Compound, Space group, System, Theory, Remark, Result, lab value
CrNa2Se4Zr, P2/m, -, r²SCAN, -, magnetisation 0.26 T; spin polarisation at Fermi level 83 %, -
CaMg2MnSe4, I4/mmm, -, r²SCAN, -, mean on site force constant (Ca) 106 N/m; mean on site force constant (Mg) 46 N/m; mean on site force constant (Mn) 56 N/m; mean on site force constant (Se) 87 N/m, -
Ba2HNb5O9, P4/mmm, -, r²SCAN, -, magnetic moment 0.00 μB per atom, -
O6PuRb2Tl, I4/mmm, -, r²SCAN, -, magnetic moment 0.00 μB per atom, -
H8MoN2O4, C2/m, -, r2SCAN+rVV10, -, energy above hull 0.0 meV/atom; cohesive energy 4.08 eV/atom; density 2.34 g/cm³, H8MoN2O4 (phase not stated): density = 2.276 g/cm³ (298 K)
Fe4Sn2U, P42/mnm, -, r²SCAN, doubtful, density of states within about 0.4 eV of the Fermi level 0.807 states/eV per atom; spin polarisation near the Fermi level -42.97 %; largest spin moment on one atom 2.594 μB, -
CuGa3Mg3, C2/m, -, r²SCAN, -, mean Bader basin volume (Mg) 7.0 Å³; mean Bader basin volume (Cu) 20.6 Å³; mean Bader basin volume (Ga) 28.6 Å³, -
Au3BaP, Cmcm, -, r²SCAN, -, permittivity at 633 nm (ε1) -0.31; permittivity at 633 nm (ε2) 16, -
C10H16Br2N2Ni, P-1, -, r2SCAN+rVV10, -, distance to the next valence band of its spin 0.29 eV, -
Br6K3Sc, C2/m, -, RS-DDH, -, calculated smallest direct gap 6.307 eV, -
LaPd2Zn2, Fmmm, -, HSE06, -, calculated band gap 0.00 eV, -
CoTi2, Cmcm, -, r²SCAN, -, states at the Fermi level 0.81 per eV per atom, -
Fe2Si2U(103) surface, I4/mmm, terminated by Fe over Si, r²SCAN, -, tensile surface stress averaged over directions 0.3 N/m, -
Ca2P7Pd12, P-3, -, r²SCAN, -, unscreened plasma energy of free electrons 2.58 eV; least unscreened plasma energy over polarisations 2.32 eV; lowest plasmon 16.62 eV; plasmonic quality −ε1/ε2 at 633 nm 0.23; sunlight absorbed by an opaque piece 44 %; daylight through a 10 nm film 33 %, -
P3Pd6Sr2, P-62m, -, r²SCAN, -, shear modulus 46.4 GPa; Young's modulus 122 GPa; Poisson ratio 0.32; density 7.54 g/cm³; hydrostatic bulk modulus 111 GPa; universal anisotropy index 0.01, -
Al2CCr3, P4132, -, HSE06, -, magnetic moment 0.44 μB per atom, -
CN2Zn, I-42d, "Cu substitutional on Zn, assuming phase equilibrium with the bulk decomposition products", r2SCAN with HSE06 band edges, -, formation energy with Fermi level at valence band top (charge +1) 2.00 eV; formation energy with Fermi level at valence band top (charge 0) 2.58 eV; formation energy with Fermi level at valence band top (charge -1) 4.79 eV; formation energy with Fermi level at valence band top (charge -3) 15.45 eV, -
Ta4Nb4Ru, I4/mmm, -, "PBEsol+DMFT at 600 K with a fixed double counting, paramagnetic", -, "paramagnet's gap by DMFT 0.0 eV; mass enhancement by DMFT 1.06; electronic heat capacity coefficient γ by DMFT, per formula unit 23.3 mJ/(mol K²); instantaneous local moment by DMFT 1.721 μB; lasting local moment by DMFT 0.11 μB", -
Br8Cd2CsNp, P-3, -, r2SCAN+rVV10, -, formation energy -1.45 eV per atom, -
Ag2F9PdRb3, P-3m1, -, r²SCAN, -, states at the Fermi level per eV per atom of its element (Ag 4d) 0.43; states at the Fermi level per eV per atom of its element (Pd 4d) 0.49; states at the Fermi level per eV per atom of its element (F 2p) 0.089, -
MnPd4Sn, C2/m, -, r²SCAN, -, formation energy -0.46 eV per atom, -
CdF6Na2Sr, P21/c, -, r2SCAN+SOC, -, r2SCAN gap with the coupling 5.41 eV, -
NpAs2, P4/nmm, -, r²SCAN, -, "sizes of spin moments (with spin-orbit coupling, Np) 2.91 μB", -
Ba2DySbO6, Fm-3m, "Dy vacancy, in the growth that favours it most", r2SCAN with HSE06 band edges, further charges may be stable, formation energy with Fermi level in mid gap -0.42 eV, -